DFT results

cubic B3 C3 Y1 [Pm3̄n]; the study of doping limits (r2SCAN, against HSE06's band edges); p-type doping limit above the VBM -1.15 eV; n-type doping limit below the conduction band minimum 1.03 eV
LiBiO3 [R-3]; the study of doping limits (r2SCAN, against HSE06's band edges); p-type doping limit above the VBM 2.09 eV; n-type doping limit below the conduction band minimum -0.73 eV